Compound & Space group & Method & Result \\
\hline
VAs & P6₃/mmc, No. 194 & r2SCAN+rVV10 & volume of the unit cell (Z = 2) 64.56 Å³ \\
Nb₃Se₅ & P1, No. 1 & r2SCAN & volume of the unit cell 671.7 Å³; number of formula units Z 4; volume per atom 20.99 Å³ \\